| Compound | Space group | Functional | Result |
|---|---|---|---|
| wurtzite MgTe | P63mc | GGA-PBEsol | cell volume 133.6 Å³; number of atoms in the cell 4 |
| LiInAs2O7 | C2 | r²SCAN | unit cell volume 278.7 Å³; number of formula units Z 2; volume per atom 12.67 Å³ |
| CdTe | - | MACE-MPA-0 (machine-learned potential) | unit cell volume (Z = 4) 294.6 Å³ |
| Li2CoTiO4 | P-1, #2 | GGA-PBE | conventional cell volume 143.8 Å³; number of formula units Z 2; volume per atom 8.988 Å³ |
| Ba2MnCd2As2O2 | I4/mmm, #139 | r²SCAN | volume of the conventional unit cell 378.5 Å³; number of formula units Z 2 |
| Zr3FeAu | Fmmm | r²SCAN | volume of the unit cell (Z = 8) 791.6 Å³; volume per atom 19.79 Å³ |
| La2AgAl7 | P4mm, #99 | PET-OMAD-S (machine-learned potential) | unit-cell volume (10 atoms) 205.0 Å³; volume per atom 20.50 Å³ |
| Ba2Au3Ge | Pmm2, #25 | GGA-PBEsol | volume of the conventional unit cell (Z = 1) 161.7 Å³; volume per atom 26.95 Å³ |
| TaMoCl7 | P42/mmc, #131 | r²SCAN+rVV10 | unit cell volume 468.7 Å³; number of formula units Z 2 |
| NaBaHgSb | F-43m, #216 | PBEsol+D3 | unit cell volume 489.9 Å³; number of atoms in the cell 16 |
| Cd3TiRh4 | P4/mmm | r²SCAN+D3(BJ)-ATM | cell volume 125.1 Å³; number of atoms in the cell 8 |
| HfRhNiCu | Pmmm | MACE-MPA-0 (machine-learned potential) | cell volume V 56.55 Å³; number of atoms in the cell 4 |
| ZnGaPS | Pmn21, #31 | r²SCAN | cell volume 159.9 Å³; number of atoms in the cell 8 |
| TaAl2 | Pnma, #62 | r²SCAN | unit cell volume (Z = 4) 192.0 Å³; volume per atom 16.00 Å³ |
| Sr2MgTe3 | P-3m1, #164 | PET-OMat-S (machine-learned potential) | cell volume V 203.8 Å³; number of atoms in the cell 6 |
| antiperovskite Fe3SnC | Pm-3m, #221 | r²SCAN | cell volume (5 atoms) 60.65 Å³; volume per atom 12.13 Å³ |